DFT results

1. MgMn2(PO4)2 [#2]: harmonic phonons (r2SCAN+U, with PBEsol+U's Born charges) vibrational entropy at 298 K (r2SCAN+U) 220 J/(mol K), harmonic isochoric heat capacity at 298 K from r2SCAN with a Hubbard U correction 218 J/(mol K), minimum phonon frequency over cell-doubling q-points calculated with r2SCAN+U (negative values indicate imaginary modes) 45 cm^-1, upper limit over lower limit of the lowest-frequency gap in the r2SCAN+U phonon spectrum (set to 1 without a gap) 1.06, ω_max(Γ) (r2SCAN+U, no LO-TO splitting) 1047 cm^-1, wavenumber of the largest imaginary mode at the r²SCAN+U level (written as negative, 0 if absent) 0 cm^-1
2. NiSi2 [Fm-3m]: PBEsol+DMFT γel 2.082 mJ/(mol K²)
3. lanthanum monoxide (LaO) [#225]: PET-OMAD-S (machine-learned potential) linear CTE α_avg (300 K) 10.27 ×10⁻⁶ K⁻¹, heat-capacity-weighted average of the mode Grüneisen parameters at 300 K 1.840, constant-pressure heat capacity (Cp) at 300 K 46.50 J/(mol K), S at 298.15 K 58.84 J/(mol K)
4. Ti3FeNi2 [P4/mmm]: DFT-r2SCAN E_above_hull 39 meV/atom, cohesive energy Ec 4.97 eV/atom, density of states at the Fermi level 0.80 per eV per atom, band value of the electronic specific heat coefficient 11.28 mJ/(mol K²), mass density 6.59 g/cm³